{"formula": "InSe on WSe2", "xc": "HSE06 with r2SCAN's spin-orbit shift", "calculated energy gap of WSe2 [eV]": 1.72, "calculated energy gap of InSe [eV]": 2.39}
{"formula": "HfSSe/MoTe2 vdW heterojunction", "xc": "HSE06 with r2SCAN's spin-orbit shift", "calculated energy gap of MoTe2 [eV]": 1.37, "calculated energy gap of HfSSe [eV]": 1.41}
{"formula": "BiOCl/ZrSe2 vdW heterojunction", "xc": "HSE06 with r2SCAN's spin-orbit shift", "calculated energy gap of ZrSe2 [eV]": 1.08, "calculated energy gap of BiOCl [eV]": 3.51}
{"formula": "WSe2 on ZrSe2", "xc": "HSE06 with r2SCAN's spin-orbit shift", "calculated energy gap of ZrSe2 [eV]": 1.08, "calculated energy gap of WSe2 [eV]": 1.72}
{"formula": "TiNBr on PtSe2", "xc": "HSE06 with r2SCAN's spin-orbit shift", "calculated energy gap of PtSe2 [eV]": 1.74, "calculated energy gap of TiNBr [eV]": 1.60}
{"formula": "MoTeSe on MoSSe", "xc": "HSE06 with r2SCAN's spin-orbit shift", "calculated energy gap of MoSSe [eV]": 1.94, "calculated energy gap of MoTeSe [eV]": 1.59}
{"formula": "GeS/PtSSe vdW heterojunction", "xc": "HSE06 with r2SCAN's spin-orbit shift", "calculated energy gap of PtSSe [eV]": 2.11, "calculated energy gap of GeS [eV]": 2.38}
{"formula": "YOBr on BiTeI", "xc": "HSE06 with r2SCAN's spin-orbit shift", "calculated energy gap of BiTeI [eV]": 1.17, "calculated energy gap of YOBr [eV]": 5.89}
{"formula": "CH/BiBrTe vdW heterojunction", "xc": "HSE06 with r2SCAN's spin-orbit shift", "calculated energy gap of BiBrTe [eV]": 1.41, "calculated energy gap of CH [eV]": 4.32}